DFT results

Q: What does r2SCAN give for Zr6FeCo5 (space group Cmmm)?
A: The cell volume (Z = 2) is 395.8 Å³.

Task: estimate the LDA result for RbO2Cl (space group Cmcm).
Answer: cell volume (16 atoms) 290.7 Å³

Task: estimate the MACE-MPA-0 (machine-learned potential) result for IrCu3Ag2 (space group P-3m1).
Answer: cell volume (Z = 1) 87.15 Å³

Task: estimate the rev-vdW-DF2 result for Zr2TaAu (space group P4/mmm).
Answer: cell volume 79.27 Å³ and number of atoms in the cell 4

Q: What does LDA+U give for Sr2CoZnO2Se2 (space group P3m1)?
A: The cell volume is 153.1 Å³, the number of atoms in the cell is 8 and the volume per atom is 19.14 Å³.

Q: What does HSE06 give for MgZn4Te5 (space group I-4)?
A: The cell volume is 598.4 Å³, the number of atoms in the cell is 20 and the volume per atom is 29.92 Å³.

Task: estimate the LDA result for CsLiO (space group P63/mmc).
Answer: cell volume 96.66 Å³ and number of formula units Z 2

Task: estimate the r2SCAN result for TiMoCu (space group P4/nmm).
Answer: cell volume 86.86 Å³ and number of atoms in the cell 6

Q: What does r2SCAN+D4 give for C8H7NSe2 (space group P21)?
A: The cell volume (36 atoms) is 429.6 Å³ and the volume per atom is 11.93 Å³.

Q: What does r2SCAN give for SrCu3Pd4O12 (space group Im-3)?
A: The cell volume (40 atoms) is 422.0 Å³ and the volume per atom is 10.55 Å³.

Task: estimate the r2SCAN result for Nb2InC MAX phase.
Answer: cell volume 126.5 Å³, number of formula units Z 2 and volume per atom 15.81 Å³

Task: estimate the HSE06+D3 result for I-Cu2WS4.
Answer: cell volume (14 atoms) 282.0 Å³

Q: What does HSEsol give for Mo3WCr9 (space group R3m)?
A: The cell volume (hexagonal axes, 39 atoms) is 483.3 Å³.

Task: estimate the r2SCAN result for PdPtGeSi (space group Pm).
Answer: cell volume (Z = 2) 125.0 Å³

Q: What does MACE-MPA-0 (machine-learned potential) give for YB (space group Cmcm)?
A: The cell volume is 148.9 Å³ and the number of atoms in the cell is 8.

Q: What does MS2 give for TaMo (space group P4/nmm)?
A: The cell volume (4 atoms) is 65.89 Å³.

Q: What does SevenNet-0+D3(BJ) (machine-learned potential) give for ZrO2 (space group P42/nmc)?
A: The cell volume (Z = 2) is 68.82 Å³.

Task: estimate the r2SCAN result for Ca4Ag2AuBi (space group R-3m).
Answer: cell volume (hexagonal axes, 24 atoms) 625.1 Å³

Task: estimate the PBE result for Ga4PAs3 (space group Amm2).
Answer: cell volume 367.6 Å³ and number of formula units Z 2

Task: estimate the LAK result for WAl5 (space group P6322).
Answer: cell volume (12 atoms) 181.7 Å³ and volume per atom 15.14 Å³

Task: estimate the MACE-MPA-0 (machine-learned potential) result for ScGaO3 (space group Pnma).
Answer: cell volume (20 atoms) 207.1 Å³

Task: estimate the r2SCAN result for Zr4CoCu3 (space group Pmm2).
Answer: cell volume (Z = 1) 138.2 Å³

Q: What does PBE+U give for MgGdP2 (space group I41/amd)?
A: The cell volume is 649.3 Å³ and the number of formula units Z is 8.

Q: What does r2SCAN+rVV10 give for La5RhIn2 (space group I4/mcm)?
A: The cell volume (Z = 4) is 978.2 Å³.